Calculated properties

With PBEsol, we obtain for Si5Sn in R32 a unit cell volume (hexagonal axes) of 311.9 Å³ and a number of atoms in the cell of 18.
Calculations on intermetallic Mo3Pd in Pm-3n with rSCAN yield a unit cell volume (Z = 2) of 122.9 Å³.